Computed values

r²SCAN predicts that Y4Ni2Ge4Bi [C2/m] has an absorption cross section per unit volume of a small sphere in water from 400 to 700 nm of 15 μm²/μm³ and an absorption cross section per unit volume of a small sphere in water from 700 to 1350 nm of 5.4 μm²/μm³.
HSE06+SOC gives ordered GeSe0.5S0.5 [Pmc2_1, No. 26] a Seebeck coefficient along b at zero doping and T = 900 K of -466 μV/K and an undoped c-axis Seebeck coefficient at 900 K of -535 μV/K.
vdW-DF-cx gives Ba2Ti6O13 [C2/m] an electronic DOS in a window of about ±0.4 eV centered on the Fermi energy of 0.312 states/eV per atom.
r²SCAN+U predicts that Ba2YFeO6 [Fm-3m] has a first-neighbor distance r(Fe–O) of 1.88 Å, a first-neighbor distance r(Y–O) of 2.22 Å and a first-neighbor distance r(Ba–O) of 2.90 Å.
r²SCAN+rVV10 gives BaP4Te2 [Pnma] (remark: without LO-TO splitting) a top zone-centre optical mode of 497 cm-1.
PET-OMAD-S (machine-learned potential) gives Pd6PbSb [P4/mmm, No. 123] a formation enthalpy of -0.36 eV atom⁻¹.
r²SCAN+rVV10 gives CoNbTe2 [P3m1] a calculated SOC-corrected minimum direct gap of 0.78 eV.
r²SCAN+rVV10 gives Bi-IV [Cmce] (remark: has imaginary modes; without LO-TO splitting) a top zone-centre optical mode of 85 cm-1. In experiments on Bi (rhombohedral, R-3m), the highest zone-centre phonon is 90 cm⁻¹ (single crystal, 300 K, Raman scattering).
r²SCAN predicts that Zr6CoRh [I4/mmm, No. 139] has a magnetization M of 0.17 Bohr magnetons per atom.
r²SCAN+rVV10 gives Sr3Th2ZrP6 [C2/m, No. 12] an electron effective mass m* of 0.26 m_e.
MS-PBEl gives Mn2PdAl3 [P4/mmm, No. 123] (AFM, alternating (100) planes) an electronic DOS in a window of about ±0.4 eV centered on the Fermi energy of 0.499 states/eV per atom and a highest spin magnetic moment among all atomic sites of 2.197 μB.
r²SCAN+rVV10 predicts that amorphous As35Ge15Se50 (remark: a learned potential made the glass) has a harmonic specific heat at 500 K of 0.319 J/g·K and a harmonic specific heat at 600 K of 0.321 J/g·K.
r²SCAN+U gives Ba2FeSnO6 [Fm-3m, No. 225] a DOS(EF) (with SOC) of 0.20 per eV per atom.
r²SCAN gives Pt2Cm2O7 [Fd-3m] a convex hull distance ΔE_hull of 0.0 meV/atom, an atomization energy per atom of 5.59 eV atom⁻¹, a D_calc of 11.81 g/cm3, a total magnetic moment of 0.00 μB per formula unit and an E_form (SOC) of -2.063 eV atom⁻¹.
r²SCAN+rVV10 gives Mg2Ti2Se5 [C2/m, No. 12] a magnetization M of 0.01 Bohr magnetons per atom.
r²SCAN+rVV10 gives the Mössbauer hyperfine parameters of 119Sn in Cr2SnTe4 [Fd-3m, No. 227] a δ(Sn) relative to CaSnO3 or SnO2 of 3.02 mm/s and a nuclear quadrupole splitting of Sn of 0.00 mm/s.